When FeC6H2O4N2·2H2O(1 0 0) surface [#2] (terminated by H (out of H2O), with HO (out of H2O) and O beneath) is calculated with r2SCAN+rVV10, the tensile surface stress averaged over directions is 0.2 N/m.
When the (211) surface of Na [Im-3m] (ending in half a plane of Na over Na) is calculated with r²SCAN, the tensile surface stress averaged over directions is 0.0 N/m.
We ran r²SCAN on LaY2Ni4Zn2(2 0 -1) surface [#12] (terminated by half a layer of La, with Y beneath) and found that its tensile surface stress averaged over directions is 1.4 N/m.
When LaGe5(0 0 1) surface [#71] (terminated by half a layer of LaGe, with 2 Ge beneath) is calculated with r²SCAN, the tensile surface stress averaged over directions is 0.1 N/m.
When antifluorite sodium telluride(1 1 1) surface (Na-terminated, with Te beneath) is calculated with r2SCAN+rVV10, the tensile surface stress averaged over directions is 0.3 N/m.
When α-tin(II) fluoride(1 0 -1) surface [#15] (F-terminated, with Sn beneath) is calculated with r²SCAN, the tensile surface stress averaged over directions is -0.1 N/m.
We ran r²SCAN on IrAl3(10-10) surface [#194] (terminated by half a layer of Al, with IrAl2 beneath) and found that its tensile surface stress averaged over directions is 2.6 N/m.
We ran r2SCAN+rVV10 on BaAu2GeTe4(0 0 1) surface [#23] (AuTe2-terminated, with BaGe beneath) and found that its tensile surface stress averaged over directions is 0.8 N/m.
When BaAg2TiS4(0 0 1) surface [#23] (Ag-terminated, with 2 S beneath) is calculated with r²SCAN, the tensile surface stress averaged over directions is 0.9 N/m.
We ran r²SCAN on HoCoGa(0 0 1) surface [#62] (Ho-terminated, with Ga beneath) and found that its tensile surface stress averaged over directions is 1.7 N/m.
We ran r²SCAN on brannerite-type copper metavanadate(1 1 1) surface [#12] (O-terminated, with 2 O beneath) and found that its tensile surface stress averaged over directions is 1.6 N/m.
We ran r²SCAN on Mn2Al13(0 1 1) surface [#2] (Al-terminated, with 2 Al beneath) and found that its tensile surface stress averaged over directions is -0.4 N/m.
We ran r²SCAN on hafnium diarsenide(1 0 0) surface [#62] (As-terminated, with As and Hf beneath) and found that its tensile surface stress averaged over directions is 2.3 N/m.
We ran r²SCAN on YScPd(1 0 0) surface [#62] (Pd-terminated, with Sc beneath) and found that its tensile surface stress averaged over directions is 0.8 N/m.
We ran r2SCAN+rVV10 on the (1-10) surface of C18H28Cl4N4O10S2Zn [P-1] (ending in H (out of CHS) over H (out of CH), H, C (out of CH), CH (out of COH), half a plane of H, N, H (out of CH), Cl, C (out of CH), half a plane of H, O (out of COH), H, Cl, O, H (out of CH), H, CH2, C (out of CH), CH, H, CS (out of CHS) and C2O2) and found that its tensile surface stress averaged over directions is 0.1 N/m.
We ran r²SCAN on the (001) surface of ScWN3 [P21/m] (ending in N over W) and found that its tensile surface stress averaged over directions is 2.6 N/m.
When Sr4Cu3Mn2O4S4(0 0 1) surface [#72] (terminated by half a layer of Cu, with 2 S beneath) is calculated with r²SCAN, the tensile surface stress averaged over directions is -0.5 N/m.
We ran r²SCAN on SrPtAuAl5(1 0 0) surface [#44] (SrPtAuAl5-terminated, with SrPtAuAl5 beneath) and found that its tensile surface stress averaged over directions is 1.6 N/m.
We ran r2SCAN+rVV10 on AgAuTe4(2 1 -2) surface [#13] (Te-terminated, with Te and Ag2Au2Te4 beneath) and found that its tensile surface stress averaged over directions is 0.3 N/m.
When Bi3S4(2 0 -1) surface [#12] (BiS-terminated, with S beneath) is calculated with r2SCAN+rVV10, the tensile surface stress averaged over directions is 0.1 N/m.
When the (110) surface of BaMg2PtAg [I4mm] (ending in half a plane of Mg over BaPtAg) is calculated with r²SCAN, the tensile surface stress averaged over directions is 0.6 N/m.
We ran r²SCAN on ErGa(0 1 0) surface [#63] (Er-terminated, with Ga beneath) and found that its tensile surface stress averaged over directions is 1.0 N/m.
When YPt2In(10-12) surface [#194] (Pt-terminated, with YPt beneath) is calculated with r²SCAN, the tensile surface stress averaged over directions is 0.6 N/m.
We ran r2SCAN+rVV10 on the (11-20) surface of Rb4CaBr6 [R-3c] (ending in 2 Rb over 2 Br) and found that its tensile surface stress averaged over directions is 0.0 N/m.